Pb2Se3Sr (Immm); GGA-PBEsol; cell volume (12 atoms): 347.3 Å³
PdSnTi6 (R-3); PET-OMat-S (machine-learned potential); cell volume (hexagonal axes, Z = 3): 408.8 Å³
AuCaInLa (F-43m); AM05; cell volume (Z = 4): 423.7 Å³; volume per atom: 26.48 Å³
ordered Si0.5Ge0.125Sn0.375 (Cm); GGA-PBEsol; cell volume: 406.8 Å³; number of atoms in the cell: 16
Mg2O6SiZr (R3); MACE-MPA-0 (machine-learned potential); cell volume (hexagonal axes, 30 atoms): 309.6 Å³; volume per atom: 10.32 Å³
In3Al3AsP2Bi3 (Cm); GGA-PBE; cell volume (24 atoms): 724.5 Å³; volume per atom: 30.19 Å³
AlTi2 (P-62m); GGA-PBEsol; cell volume: 97.98 Å³; number of formula units Z: 2
Fe6GaSn (P-6m2); SevenNet-l3i5 (machine-learned potential); cell volume: 104.8 Å³; number of atoms in the cell: 8
Ca2CdNi2 (Immm); HSE; cell volume: 209.0 Å³; number of formula units Z: 2
K3YF6 (P21/c); r2SCAN0; cell volume: 366.6 Å³; number of atoms in the cell: 20
Ca6TiO8 (Fm-3m); r²SCAN; cell volume (Z = 4): 834.8 Å³
Y2PbSnO6 (R-3); GGA-PBEsol; cell volume (hexagonal axes, 30 atoms): 457.6 Å³
ZnGa (Cmcm); r²SCAN; cell volume: 128.0 Å³; number of formula units Z: 4
Ag2Mg3W5 (P4/nmm); r²SCAN; cell volume (80 atoms): 1384 Å³
Cu3Ni3Sn2 (Pm); GGA-PBEsol; cell volume (Z = 1): 104.3 Å³
Ge3K2LiRbSi (Pmn2_1); r²SCAN; cell volume: 491.8 Å³; number of formula units Z: 2; volume per atom: 30.74 Å³
Pd3Pt2RuSi3 (Amm2); GGA-PBEsol; cell volume (Z = 2): 254.4 Å³
cubic LaAlO3 (Pm-3m); GGA-PBEsol; cell volume: 53.63 Å³; number of atoms in the cell: 5
HfFe6Ge6 (P6/mmm); GGA-PBEsol (remark: not the ground state); cell volume: 168.3 Å³; number of atoms in the cell: 13
AlAs2In3P2 (P3m1); GGA-PBEsol; cell volume: 203.0 Å³; number of formula units Z: 1; volume per atom: 25.38 Å³
Cu2ZnSiTe4 (I-4); r2SCAN+rVV10; cell volume: 419.5 Å³; number of atoms in the cell: 16; volume per atom: 26.22 Å³
AsB4N2P (Pm); HSE12s; cell volume (Z = 1): 71.14 Å³
In3GaP3Sb (Pm); PET-MAD-S 1.6 (machine-learned potential); cell volume (8 atoms): 211.4 Å³
Ta7Ni6 (R-3m); PET-OMat-S (machine-learned potential); cell volume (hexagonal axes): 565.4 Å³; number of atoms in the cell: 39
Nb2TaV3 (R-3m); SevenNet-0 (machine-learned potential); cell volume (hexagonal axes): 290.8 Å³; number of formula units Z: 3
ReO2 (P42/mnm); r²SCAN; cell volume: 65.04 Å³; number of atoms in the cell: 6
GaMg4Si3 (Pmm2); r²SCAN; cell volume: 151.1 Å³; number of atoms in the cell: 8
C4CaY (P4/nmm); PET-OMAD-S (machine-learned potential); cell volume: 170.4 Å³; number of atoms in the cell: 12; volume per atom: 14.20 Å³
LiNbO6Sc2 (R3); r²SCAN; cell volume (hexagonal axes): 347.5 Å³; number of formula units Z: 3
CdGeTeO6 (P-31m); MACE-MPA-0 (machine-learned potential); cell volume (18 atoms): 244.1 Å³; volume per atom: 13.56 Å³
MnNbO4 (Cmmm); GGA-PBEsol (remark: not the ground state); cell volume: 133.2 Å³; number of atoms in the cell: 12
GaInTi4 (P-6m2); HSE; cell volume: 102.7 Å³; number of formula units Z: 1